DFT results

Within r²SCAN, FeUAs (C2/m) is found to have a nearest neighbours (U–Fe) of 2.06 Å, a nearest neighbours (Fe–As) of 2.42 Å and a nearest neighbours (U–As) of 2.86 Å. Within r²SCAN, AgMg2 (Fd-3m) (remark: metallic, and in good metals electrons carry most of the heat) is found to have a bulk over shear modulus of 1.84, a longitudinal sound speed of 4.80 km/s, a transverse sound speed of 2.69 km/s, a mean sound speed of 3.00 km/s, a Debye temperature of 330 K and a minimum lattice thermal conductivity of 0.77 W/(m K). Within HSE06 + spin-orbit coupling, holes in Mg2CdO3 (P-3m1) is found to have a Seebeck coefficient at 600 K (doping 1e+18 per cm³) of 857 μV/K, a Seebeck coefficient at 600 K (doping 1e+19 per cm³) of 659 μV/K, a Seebeck coefficient at 600 K (doping 1e+20 per cm³) of 461 μV/K and a Seebeck coefficient at 600 K (doping 1e+21 per cm³) of 264 μV/K. Within r²SCAN+rVV10, melt-quenched amorphous 36.4In2O3-36.4MgO-15.2Ga2O3-12.1ZnO (mol%) (remark: a learned potential made the glass) is found to have a density of 5.769 g/cm³, a Young's modulus of 112.749 GPa, a mean coordination of the cations of 5.020, a mean bond length of 2.065 Å and a formation energy of -2.038 eV/atom. Within r²SCAN, Co2Sr2Ge2C (C2/m) is found to have an elastic constant (C11) of 144 GPa, an elastic constant (C12) of 20.0 GPa, an elastic constant (C13) of 29.2 GPa, an elastic constant (C22) of 149 GPa, an elastic constant (C23) of 45.5 GPa and an elastic constant (C33) of 91.5 GPa. Within r²SCAN, TiNaCsO3 (Cmcm) is found to have a bulk over shear modulus of 2.20, a longitudinal sound speed of 4.73 km/s, a transverse sound speed of 2.51 km/s, a mean sound speed of 2.81 km/s, a Debye temperature of 333 K and a minimum lattice thermal conductivity of 0.86 W/(m K). Within r²SCAN, SrGe2P2 (P42mc) is found to have an elastic constant (C11) of 132 GPa, an elastic constant (C12) of 14.3 GPa, an elastic constant (C13) of 26.8 GPa, an elastic constant (C33) of 106 GPa, an elastic constant (C44) of 26.4 GPa and an elastic constant (C66) of 16.3 GPa. Within r²SCAN+rVV10, CuK4RbO2Se (P4/mmm) is found to have an electron density of states mass of 2.3 m_e, an effective density of conduction states at 300 K of 9e+19 per cm³, a distance to the next conduction band of 1.59 eV, a hole mass of 5.1 m_e, a hole density of states mass of 10 m_e and an effective density of valence states at 300 K of 8.2e+20 per cm³. TiLi2Cs2S4 (P4_2/mcm) was studied in r²SCAN+rVV10, where its quadrupole coupling size (Li) equals 0.066 MHz, its highest NQR line (Li) equals 0.035 MHz, its field gradient Vzz (Ti) equals 0.56 ×10²¹ V/m², its field gradient's asymmetry (Ti) equals 0.00, its quadrupole coupling size (Ti) equals 3.37 MHz and its highest NQR line (Ti) equals 0.722 MHz. Within r²SCAN, NiCu3 (R-3m) is found to have a permittivity at 633 nm (ε1) of -12 and a permittivity at 633 nm (ε2) of 16. Ag5Ba6 (Immm) was studied in r²SCAN, where its wavelength (dip in reflectance) equals 610 nm and its reflectance (dip in reflectance) equals 19 %. Within GGA-PBEsol, OsScNaH6 (F-43m) (lattice parameters set to NaLaOsH6 values) is found to have a lowest optical phonon at the zone centre (negative if imaginary) of -97.31 cm⁻¹, a mean electronic relative permittivity of 6.373, a long-wavelength refractive index (mean over directions) of 2.524 and a birefringence (extraordinary less ordinary index) of 0.000. ZnCu4Zr (F-43m) was studied in HSE12, where its bulk modulus equals 129 GPa. Al3In4ZnBa2 (P-4m2) was studied in r²SCAN, where its absorption of a small sphere in water (400 to 700 nm) equals 11 μm²/μm³ and its absorption of a small sphere in water (700 to 1350 nm) equals 5.2 μm²/μm³. Within r²SCAN with HSE06 band edges, the Pt2Si/Si(110) contact, with interfacial P (remark: this method failed its lab check) is found to have an electron barrier of 0.46 eV and a hole barrier of 0.65 eV. MnAs2O4 (P2_1/c) was studied in r²SCAN+U, where its largest atomic moment equals 4.07 μB, its magnetisation equals 0.00 T and its lead of parallel spins over the best other order equals -50 meV per magnetic atom. Within HSE, neutral V_O (on the site with bonds of Al 1.75, Al 1.75, Al 1.87 Å) in Al2O3 (θ-phase, charge state 0) (remark: this method missed its lab check) is found to have a formation energy (against half a free O2 molecule) of 6.44 eV. GaCdGd (P6_3/mmc) (lattice parameters set to GdZnGa values) was studied in GGA-PBEsol, where its density of states within about 0.2 eV of the Fermi level equals 0.484 states/eV per atom, its spin polarisation near the Fermi level equals -10.07 % and its largest spin moment on one atom equals 6.874 μB. Within r²SCAN + spin-orbit coupling, VWFe4 (P-3m1) is found to have a magnetic hardness parameter of 1.46, a bound on the energy product of 245 kJ/m³ and a spin magnetisation of 1.11 T. Within r²SCAN, Rh2FeTi3 (P4/mmm) is found to have a formation energy of -0.61 eV/atom. Within r²SCAN, Dy2Co2Al (Immm) is found to have a mean spins with what they induce (Co) of 0.74 μB. Within r²SCAN, RhAgK2F6 (Fm-3m) is found to have a field gradient Vzz (K) of 0.00 ×10²¹ V/m², a field gradient Vzz (Ag) of 0.00 ×10²¹ V/m², a field gradient Vzz (Rh) of 0.00 ×10²¹ V/m², a field gradient Vzz (F) of 15.3 ×10²¹ V/m² and a field gradient's asymmetry (F) of 0.00. Bi2CoO6 (P-31m) (under uniaxial strain of +2.4% in the [0001] direction, other dimensions fixed) was studied in HSE, where its largest spin moment on one atom equals 2.768 μB. Within the study of adsorption in the RPA (on RPBE's orbitals and structures), the (0001) surface of IrPt5 (P-3m1) (sites: 2) is found to have an energy of CO on one atom less that at its best other site, in the RPA of -0.04 eV.